TiV2Mo5 [I4/mmm]; r2SCAN meta-GGA; ⟨q_Bader⟩(Ti) 1.13 e; ⟨q_Bader⟩(V) 0.65 e; ⟨q_Bader⟩(Mo) -0.49 e